C10H10Cl2N2S2Zn (C2/c)
functional: DFT-HSE06
calculated E_g (direct): 3.33 eV
calculated fundamental gap including spin–orbit effects: 3.29 eV

C10H14BrN3O2 (Cc)
functional: DFT-HSE06
calculated E_g (direct): 3.61 eV
calculated fundamental gap including spin–orbit effects: 3.56 eV

Cs2RbScBi2 (Ibam)
functional: DFT-HSE06
calculated E_g (direct): 1.07 eV
calculated fundamental gap including spin–orbit effects: 0.88 eV
calculated lowest direct bandgap including spin-orbit interaction: 0.88 eV

ordered Mg0.5Cd0.5O (R-3m)
functional: DFT-HSE06
calculated E_g (direct): 3.42 eV
calculated fundamental gap including spin–orbit effects: 2.93 eV

zircon-type BiVO4
functional: B3LYP
calculated E_g (direct): 4.32 eV

pyrite-type RuS2 (Pa-3), on the r2SCAN structure
functional: TASK
calculated E_g (direct): 1.23 eV
experiment: smallest direct gap = 1.85 eV

Ca2ZnWN4 (Pmn21)
functional: DFT-HSE06
calculated E_g (direct): 3.51 eV
calculated fundamental gap including spin–orbit effects: 3.38 eV
calculated lowest direct bandgap including spin-orbit interaction: 3.50 eV

FrLiSe (P4/nmm)
functional: DFT-HSE06
calculated E_g (direct): 2.92 eV
calculated fundamental gap including spin–orbit effects: 2.68 eV
calculated lowest direct bandgap including spin-orbit interaction: 2.73 eV